B3LYP predicts that clinopyroxene CaFeSi$_2$O$_6$ has a unit-cell volume (Z = 4) of 467.2 Å³ and a volume per atom of 11.68 Å³.

r2SCAN gives CaRhSn [P4/nmm, #129] a unit-cell volume (6 atoms) of 139.4 Å³.

PBEsol predicts that Ba$_4$CoCuSi$_6$ [Fmm2, #42] has a unit-cell volume (Z = 4) of 1154 Å³.

PET-OMAD-S (machine-learned potential) predicts that ZrVCSi [P$\bar{3}$m1, #164] has a unit-cell volume (Z = 2) of 107.0 Å³.

r2SCAN+rVV10 predicts that WOI$_2$ [C2/m, #12] has a unit-cell volume of 1370 Å³ and a number of atoms in the cell of 48.

r2SCAN+rVV10 gives VSn$_2$PtS$_8$ [P2/m, #10] a unit-cell volume (Z = 1) of 248.7 Å³ and a volume per atom of 20.72 Å³.

r2SCAN+SOC predicts that Li$_2$AgAs [P6$_3$/mmc, #194] has a unit-cell volume (8 atoms) of 136.2 Å³.

r2SCAN gives MgCd$_3$Te$_4$ [Amm2, #38] a unit-cell volume of 558.0 Å³ and a number of atoms in the cell of 16.

r2SCAN+rVV10 predicts that Zn$_2$ZrTiTe$_6$ [Pm, #6] has a unit-cell volume of 2283 Å³, a number of formula units Z of 8 and a volume per atom of 28.54 Å³.

LDA predicts that VZr$_2$Se$_6$ [P$\bar{3}$m1, #164] has a unit-cell volume (9 atoms) of 195.5 Å³.

HISS gives Cr$_2$Co$_5$Ir [I4/mmm, #139] (remark: doubtful: the cell isn't fully relaxed) a unit-cell volume of 212.5 Å³ and a number of atoms in the cell of 16.

MACE-MPA-0 (machine-learned potential) gives MgPtPd$_4$ [Cmmm, #65] a unit-cell volume of 187.0 Å³ and a number of atoms in the cell of 12.

PET-OMat-S (machine-learned potential) predicts that chalcopyrite CuGaTe$_2$ [I$\bar{4}$2d, #122] has a unit-cell volume (Z = 4) of 451.2 Å³.

SevenNet-0 (machine-learned potential) predicts that HfTa$_2$Nb$_4$N$_7$ [C2/m, #12] has a unit-cell volume of 311.2 Å³, a number of formula units Z of 2 and a volume per atom of 11.11 Å³.

r2SCAN gives Er$_2$Rh$_3$Ga [R$\bar{3}$m, #166] a unit-cell volume (hexagonal axes) of 312.5 Å³ and a number of atoms in the cell of 18.

r2SCAN+rVV10 predicts that HfTiNCl2 [P3m1] has a unit-cell volume (Z = 1) of 81.25 Å³.